{"formula": "indium vanadium oxide InVO₂", "sg": "C2/m, no. 12", "xc": "r2SCAN+U", "remark": "metallic, and in good metals electrons carry most of the heat", "ratio of bulk modulus to shear modulus": 2.13, "longitudinal sound velocity [km/s]": 5.98, "shear wave velocity [km/s]": 3.21, "Debye sound velocity vD [km/s]": 3.59, "Debye temperature θD [K]": 454, "κL,min [W/mK]": 1.2}
{"formula": "copper molybdenum sulfide Cu₃MoS₄", "sg": "P-43m, no. 215", "xc": "r2SCAN", "remark": "metallic, and in good metals electrons carry most of the heat", "ratio of bulk modulus to shear modulus": 2.41, "longitudinal sound velocity [km/s]": 3.93, "shear wave velocity [km/s]": 2.03, "Debye sound velocity vD [km/s]": 2.28, "Debye temperature θD [K]": 249, "κL,min [W/mK]": 0.60}
{"formula": "Ti-Cr-Ag compound Ti₂CrAg", "sg": "P4/mmm, no. 123", "xc": "r2SCAN", "remark": "metallic, and in good metals electrons carry most of the heat", "ratio of bulk modulus to shear modulus": 2.27, "longitudinal sound velocity [km/s]": 5.15, "shear wave velocity [km/s]": 2.71, "Debye sound velocity vD [km/s]": 3.03, "Debye temperature θD [K]": 357, "κL,min [W/mK]": 0.92}
{"formula": "C₁₀H₁₀F₂O₄S₂", "sg": "P-1, no. 2", "xc": "r2SCAN+rVV10", "ratio of bulk modulus to shear modulus": 1.89, "longitudinal sound velocity [km/s]": 3.59, "shear wave velocity [km/s]": 2.00, "Debye sound velocity vD [km/s]": 2.23, "Debye temperature θD [K]": 310, "κL,min [W/mK]": 0.92}
{"formula": "Cs2(N3)Br", "sg": "P4/mbm", "xc": "r2SCAN+rVV10", "ratio of bulk modulus to shear modulus": 1.92, "longitudinal sound velocity [km/s]": 2.86, "shear wave velocity [km/s]": 1.58, "Debye sound velocity vD [km/s]": 1.76, "Debye temperature θD [K]": 176, "κL,min [W/mK]": 0.38}
{"formula": "platinum selenide Pt₃Se₄", "sg": "R-3m, no. 166", "xc": "r2SCAN+rVV10", "remark": "metallic, and in good metals electrons carry most of the heat", "ratio of bulk modulus to shear modulus": 1.91, "longitudinal sound velocity [km/s]": 3.29, "shear wave velocity [km/s]": 1.82, "Debye sound velocity vD [km/s]": 2.03, "Debye temperature θD [K]": 223, "κL,min [W/mK]": 0.52}
{"formula": "Ta-Fe-Rh compound Ta₄FeRh", "sg": "P4/mcc, no. 124", "xc": "r2SCAN", "remark": "metallic, and in good metals electrons carry most of the heat", "ratio of bulk modulus to shear modulus": 3.31, "longitudinal sound velocity [km/s]": 4.57, "shear wave velocity [km/s]": 2.12, "Debye sound velocity vD [km/s]": 2.39, "Debye temperature θD [K]": 280, "κL,min [W/mK]": 0.76}
{"formula": "V-Ga-Al compound V₂Ga₂Al₇", "sg": "C2/m, no. 12", "xc": "r2SCAN", "remark": "metallic, and in good metals electrons carry most of the heat", "ratio of bulk modulus to shear modulus": 1.74, "longitudinal sound velocity [km/s]": 6.62, "shear wave velocity [km/s]": 3.78, "Debye sound velocity vD [km/s]": 4.20, "Debye temperature θD [K]": 501, "κL,min [W/mK]": 1.3}
{"formula": "C₁₂H₈CdN₄O₂", "sg": "P2₁/c, no. 14", "xc": "r2SCAN+rVV10", "ratio of bulk modulus to shear modulus": 1.72, "longitudinal sound velocity [km/s]": 4.00, "shear wave velocity [km/s]": 2.29, "Debye sound velocity vD [km/s]": 2.54, "Debye temperature θD [K]": 343, "κL,min [W/mK]": 0.98}
{"formula": "lanthanum rhodium bismuth antimonide La₃Rh₄Bi₂Sb₂", "sg": "P-3m1, no. 164", "xc": "r2SCAN", "remark": "metallic, and in good metals electrons carry most of the heat", "ratio of bulk modulus to shear modulus": 6.58, "longitudinal sound velocity [km/s]": 3.45, "shear wave velocity [km/s]": 1.22, "Debye sound velocity vD [km/s]": 1.39, "Debye temperature θD [K]": 143, "κL,min [W/mK]": 0.39}
{"formula": "Ta-V-W compound Ta₅VW₆", "sg": "Immm, no. 71", "xc": "r2SCAN", "remark": "metallic, and in good metals electrons carry most of the heat", "ratio of bulk modulus to shear modulus": 3.61, "longitudinal sound velocity [km/s]": 4.49, "shear wave velocity [km/s]": 2.02, "Debye sound velocity vD [km/s]": 2.28, "Debye temperature θD [K]": 267, "κL,min [W/mK]": 0.73}
{"formula": "Ca-Rh-Au compound Ca₅Rh₂Au", "sg": "I4/mcm, no. 140", "xc": "r2SCAN", "remark": "metallic, and in good metals electrons carry most of the heat", "ratio of bulk modulus to shear modulus": 2.38, "longitudinal sound velocity [km/s]": 3.64, "shear wave velocity [km/s]": 1.89, "Debye sound velocity vD [km/s]": 2.11, "Debye temperature θD [K]": 213, "κL,min [W/mK]": 0.47}
{"formula": "Zr-Ni-Pt compound ZrNi₂Pt", "sg": "Cmcm, no. 63", "xc": "r2SCAN", "remark": "metallic, and in good metals electrons carry most of the heat", "ratio of bulk modulus to shear modulus": 2.54, "longitudinal sound velocity [km/s]": 5.11, "shear wave velocity [km/s]": 2.60, "Debye sound velocity vD [km/s]": 2.91, "Debye temperature θD [K]": 359, "κL,min [W/mK]": 0.98}
{"formula": "Zr-Cu-Au-Al compound Zr₂CuAu₃Al₂", "sg": "P3m1, no. 156", "xc": "r2SCAN", "remark": "metallic, and in good metals electrons carry most of the heat", "ratio of bulk modulus to shear modulus": 2.53, "longitudinal sound velocity [km/s]": 4.62, "shear wave velocity [km/s]": 2.35, "Debye sound velocity vD [km/s]": 2.64, "Debye temperature θD [K]": 301, "κL,min [W/mK]": 0.76}
{"formula": "C₅H₇BClNO₂", "sg": "Pc, no. 7", "xc": "r2SCAN+rVV10", "ratio of bulk modulus to shear modulus": 1.81, "longitudinal sound velocity [km/s]": 4.33, "shear wave velocity [km/s]": 2.44, "Debye sound velocity vD [km/s]": 2.72, "Debye temperature θD [K]": 376, "κL,min [W/mK]": 1.1}
{"formula": "Ag-In-Sn compound Ag₅InSn₂", "sg": "I4/mmm, no. 139", "xc": "r2SCAN", "remark": "metallic, and in good metals electrons carry most of the heat", "ratio of bulk modulus to shear modulus": 5.82, "longitudinal sound velocity [km/s]": 3.23, "shear wave velocity [km/s]": 1.21, "Debye sound velocity vD [km/s]": 1.37, "Debye temperature θD [K]": 151, "κL,min [W/mK]": 0.43}
{"formula": "Mn-Fe-Zn compound MnFeZn₆", "sg": "P4/mmm, no. 123", "xc": "r2SCAN", "remark": "metallic, and in good metals electrons carry most of the heat", "ratio of bulk modulus to shear modulus": 2.08, "longitudinal sound velocity [km/s]": 4.76, "shear wave velocity [km/s]": 2.57, "Debye sound velocity vD [km/s]": 2.87, "Debye temperature θD [K]": 360, "κL,min [W/mK]": 0.98}
{"formula": "RuC₄O₄F₆", "sg": "P-1, no. 2", "xc": "r2SCAN+rVV10", "ratio of bulk modulus to shear modulus": 1.80, "longitudinal sound velocity [km/s]": 2.95, "shear wave velocity [km/s]": 1.67, "Debye sound velocity vD [km/s]": 1.85, "Debye temperature θD [K]": 240, "κL,min [W/mK]": 0.66}
{"formula": "Cu-Zn-Al compound Cu₆Zn₅Al", "sg": "Cmmm, no. 65", "xc": "r2SCAN", "remark": "metallic, and in good metals electrons carry most of the heat", "ratio of bulk modulus to shear modulus": 3.06, "longitudinal sound velocity [km/s]": 4.89, "shear wave velocity [km/s]": 2.33, "Debye sound velocity vD [km/s]": 2.62, "Debye temperature θD [K]": 337, "κL,min [W/mK]": 0.99}
{"formula": "ordered Hf₀.₂Zr₀.₈Co", "sg": "P4/mmm, no. 123", "xc": "r2SCAN", "remark": "metallic, and in good metals electrons carry most of the heat", "ratio of bulk modulus to shear modulus": 1.93, "longitudinal sound velocity [km/s]": 5.21, "shear wave velocity [km/s]": 2.89, "Debye sound velocity vD [km/s]": 3.21, "Debye temperature θD [K]": 377, "κL,min [W/mK]": 0.95}
{"formula": "Ca-Ag-Zn compound Ca₄Ag₃Zn", "sg": "Pmm2, no. 25", "xc": "r2SCAN", "remark": "metallic, and in good metals electrons carry most of the heat", "ratio of bulk modulus to shear modulus": 2.25, "longitudinal sound velocity [km/s]": 3.72, "shear wave velocity [km/s]": 1.97, "Debye sound velocity vD [km/s]": 2.20, "Debye temperature θD [K]": 219, "κL,min [W/mK]": 0.48}
{"formula": "Na3As-type Na₃P", "xc": "r2SCAN", "ratio of bulk modulus to shear modulus": 1.61, "longitudinal sound velocity [km/s]": 5.27, "shear wave velocity [km/s]": 3.07, "Debye sound velocity vD [km/s]": 3.41, "Debye temperature θD [K]": 357, "κL,min [W/mK]": 0.78}
{"formula": "elpasolite Cs₂KCrF₆", "xc": "r2SCAN+U", "ratio of bulk modulus to shear modulus": 1.99, "longitudinal sound velocity [km/s]": 3.99, "shear wave velocity [km/s]": 2.19, "Debye sound velocity vD [km/s]": 2.44, "Debye temperature θD [K]": 276, "κL,min [W/mK]": 0.67}
{"formula": "yttrium nickel arsenide Y₂Ni₁₂As₇", "sg": "P-6, no. 174", "xc": "r2SCAN", "remark": "metallic, and in good metals electrons carry most of the heat", "ratio of bulk modulus to shear modulus": 2.97, "longitudinal sound velocity [km/s]": 5.30, "shear wave velocity [km/s]": 2.55, "Debye sound velocity vD [km/s]": 2.87, "Debye temperature θD [K]": 359, "κL,min [W/mK]": 1.0}
{"formula": "Y-In-Sn compound YInSn", "sg": "Cmcm, no. 63", "xc": "r2SCAN", "remark": "metallic, and in good metals electrons carry most of the heat", "ratio of bulk modulus to shear modulus": 1.75, "longitudinal sound velocity [km/s]": 3.95, "shear wave velocity [km/s]": 2.25, "Debye sound velocity vD [km/s]": 2.50, "Debye temperature θD [K]": 251, "κL,min [W/mK]": 0.54}
{"formula": "Ag-Au-Ga compound Ag₂Au₃Ga", "sg": "C2/c, no. 15", "xc": "r2SCAN", "remark": "metallic, and in good metals electrons carry most of the heat", "ratio of bulk modulus to shear modulus": 5.69, "longitudinal sound velocity [km/s]": 3.25, "shear wave velocity [km/s]": 1.23, "Debye sound velocity vD [km/s]": 1.39, "Debye temperature θD [K]": 160, "κL,min [W/mK]": 0.47}
{"formula": "Mg-Mo-Pt compound Mg₂MoPt₉", "sg": "P4/mmm, no. 123", "xc": "r2SCAN", "remark": "metallic, and in good metals electrons carry most of the heat", "ratio of bulk modulus to shear modulus": 2.28, "longitudinal sound velocity [km/s]": 4.56, "shear wave velocity [km/s]": 2.40, "Debye sound velocity vD [km/s]": 2.68, "Debye temperature θD [K]": 323, "κL,min [W/mK]": 0.85}
{"formula": "Sc-Pd-Ag compound Sc₄Pd₂Ag", "sg": "R-3m, no. 166", "xc": "r2SCAN", "remark": "metallic, and in good metals electrons carry most of the heat", "ratio of bulk modulus to shear modulus": 3.60, "longitudinal sound velocity [km/s]": 4.56, "shear wave velocity [km/s]": 2.05, "Debye sound velocity vD [km/s]": 2.31, "Debye temperature θD [K]": 253, "κL,min [W/mK]": 0.65}
{"formula": "Cr-Mn-Fe-Al compound Cr₂MnFeAl₂", "sg": "P4mm, no. 99", "xc": "r2SCAN", "remark": "metallic, and in good metals electrons carry most of the heat", "ratio of bulk modulus to shear modulus": 1.54, "longitudinal sound velocity [km/s]": 5.81, "shear wave velocity [km/s]": 3.43, "Debye sound velocity vD [km/s]": 3.80, "Debye temperature θD [K]": 473, "κL,min [W/mK]": 1.2}
{"formula": "V-Ir-Pd compound V₆IrPd", "sg": "Pm-3, no. 200", "xc": "r2SCAN", "remark": "metallic, and in good metals electrons carry most of the heat", "ratio of bulk modulus to shear modulus": 2.17, "longitudinal sound velocity [km/s]": 6.38, "shear wave velocity [km/s]": 3.41, "Debye sound velocity vD [km/s]": 3.81, "Debye temperature θD [K]": 476, "κL,min [W/mK]": 1.3}
{"formula": "La-Mg-Sn compound La₄MgSn₁₂", "sg": "Im-3m, no. 229", "xc": "r2SCAN", "remark": "metallic, and in good metals electrons carry most of the heat", "ratio of bulk modulus to shear modulus": 2.78, "longitudinal sound velocity [km/s]": 3.47, "shear wave velocity [km/s]": 1.71, "Debye sound velocity vD [km/s]": 1.92, "Debye temperature θD [K]": 189, "κL,min [W/mK]": 0.42}
{"formula": "Sc-Zn-Al compound Sc₆ZnAl₃", "sg": "P2₁/m, no. 11", "xc": "r2SCAN", "remark": "metallic, and in good metals electrons carry most of the heat", "ratio of bulk modulus to shear modulus": 1.90, "longitudinal sound velocity [km/s]": 6.10, "shear wave velocity [km/s]": 3.39, "Debye sound velocity vD [km/s]": 3.78, "Debye temperature θD [K]": 413, "κL,min [W/mK]": 0.96}